Computed values

HSE06 run on K2PbSSe (010) surface [P21/m, #11], 8.6 Å film finished: conduction band minimum below the vacuum level = 1.36 eV
HSE06 run on MgO6V2 (11-1) surface [C2/c, #15], O termination above V, from the bulk band edges finished: conduction band minimum below the vacuum level = 5.26 eV
HSE06 run on sillenite Bi12O20Si (110) surface, Bi termination above 3 O, from the bulk band edges finished: conduction band minimum below the vacuum level = 2.52 eV
r2SCAN+rVV10 run on Br3CsCu (011) surface [C2221, #20], a half layer of Br termination above CuBr, from the bulk band edges finished: conduction band minimum below the vacuum level = 5.73 eV
r2SCAN run on AuCuF4 (011) surface [P-1, #2], a half layer of Cu termination above F, from the bulk band edges finished: conduction band minimum below the vacuum level = 6.75 eV
r2SCAN run on Cu2HgSe4Si (112) surface [I-42m, #121], Se termination above Cu2HgSi, from the bulk band edges finished: conduction band minimum below the vacuum level = 5.72 eV
r2SCAN+rVV10 run on ordered Cd0.25Zn0.75Se (100) surface [Amm2, #38], Zn2Se2 termination above CdZnSe2, from the bulk band edges finished: conduction band minimum below the vacuum level = 4.44 eV
r2SCAN run on Ca5Ga6O14 (100) surface [Cmc21, #36], 2 O termination above CaGa, from the bulk band edges finished: conduction band minimum below the vacuum level = 1.93 eV